At the HSE06 level, a random mixed crystal of (Ag0.875Cu0.125)2ZnSiS4 [Pc, No. 7] shows a calculated band gap with spin-orbit coupling of 2.91 eV, a calculated least direct gap of 3.05 eV and a calculated gap bowing of 0.50 eV. At the r2SCAN level, Sr2Cu4GeSb3 [P-4m2, No. 115] shows a calculated band gap with spin-orbit coupling of 0.00 eV. According to r2SCAN+rVV10, Ba2RuIrSi2 [P-4m2] has a calculated band gap with spin-orbit coupling of 0.00 eV. According to r2SCAN, SrPtAu11 [C2/m] has a calculated band gap with spin-orbit coupling of 0.00 eV. At the r2SCAN+rVV10 level, half-Heusler YbPtBi shows a calculated band gap with spin-orbit coupling of 0.00 eV. According to HSE06, Sb3O7 [Imma, No. 74] has a calculated band gap with spin-orbit coupling of 0.00 eV. According to r2SCAN, La4ZnSn3 [Pmm2, No. 25] has a calculated band gap with spin-orbit coupling of 0.00 eV. According to HSE06, BiHgN [C2/m] has a calculated band gap with spin-orbit coupling of 0.00 eV. According to r2SCAN, Y3RuIr2In2Sn [Amm2, No. 38] has a calculated band gap with spin-orbit coupling of 0.00 eV. At the HSE06 level, BaCaSb4 [Pm] shows a calculated band gap with spin-orbit coupling of 0.00 eV. According to r2SCAN, Ni12SiSb3 [P4/mmm, No. 123] has a calculated band gap with spin-orbit coupling of 0.00 eV. At the r2SCAN level, NiIr3 [I4/mmm, No. 139] shows a calculated band gap with spin-orbit coupling of 0.00 eV. According to r2SCAN+rVV10, NpS4Cl4 [C2/m, No. 12] has a calculated band gap with spin-orbit coupling of 0.06 eV. At the r2SCAN+rVV10 level, Na5NpSe6 [C2/m, No. 12] shows a calculated band gap with spin-orbit coupling of 0.00 eV. According to HSE06, La4Te2S3 [Cmce, No. 64] has a calculated band gap with spin-orbit coupling of 0.00 eV. According to r2SCAN, K4IrH6 [Im-3m] has a calculated band gap with spin-orbit coupling of 0.00 eV. According to HSE06, Pt5GaBi [P4/mmm, No. 123] has a calculated band gap with spin-orbit coupling of 0.00 eV. According to HSE06, a random mixed crystal of LaY0.75In0.25O3 [Pnma, No. 62] has a calculated band gap with spin-orbit coupling of 5.66 eV. According to r2SCAN, Nd12Re5C15 [P-62m, No. 189] (remark: 4f levels left out) has a calculated band gap with spin-orbit coupling of 0.00 eV. According to HSE06, Hf4Ti11WO32 [P1, No. 1] has a calculated band gap with spin-orbit coupling of 1.17 eV, a density of 6.24 g/cm³ and an energy above competing phases of 58 meV/atom. According to r2SCANh, Bi8Cd16Sb7PO48 [R3] has a calculated band gap with spin-orbit coupling of 3.01 eV, a density of 7.88 g/cm³ and an energy above competing phases of 76 meV/atom. According to HSE06, BiNb7Mo4O32 [P1, No. 1] has a calculated band gap with spin-orbit coupling of 2.68 eV, a density of 4.73 g/cm³ and an energy above competing phases of 51 meV/atom. According to r2SCAN, EuIr2Ga8 [Pbam, No. 55] has a calculated band gap with spin-orbit coupling of 0.00 eV. At the r2SCAN level, Ba2ThIrO6 [Fm-3m, No. 225] shows a calculated band gap with spin-orbit coupling of 0.00 eV. According to r2SCAN, CaIr3Ga2 [P6/mmm, No. 191] has a calculated band gap with spin-orbit coupling of 0.00 eV. At the r2SCAN level, Ca3RuIn3Sn2 [P-62m, No. 189] shows a calculated band gap with spin-orbit coupling of 0.00 eV. At the r2SCAN level, Au6Zn5 [Immm, No. 71] shows a calculated band gap with spin-orbit coupling of 0.00 eV. At the r2SCAN level, Ag3Au2Zn8 [R-3m, No. 166] shows a calculated band gap with spin-orbit coupling of 0.00 eV. At the HSE06 level, a random mixed crystal of Zr0.925Si0.075O2 [P2_1/c, No. 14] shows a calculated band gap with spin-orbit coupling of 5.37 eV. According to r2SCAN+rVV10, KUTiTe5 [Pmma] has a calculated band gap with spin-orbit coupling of 0.00 eV. According to HSE06, a random mixed crystal of (Zn0.9Mg0.1)2PN3 [Cmc2_1, No. 36] has a calculated band gap with spin-orbit coupling of 4.27 eV, a least direct gap at the points calculated of 5.13 eV and a calculated gap bowing of 0.16 eV. At the HSE06 level, a random mixed crystal of InScN (In content 75%) [P6_3mc, No. 186] shows a calculated band gap with spin-orbit coupling of 1.78 eV.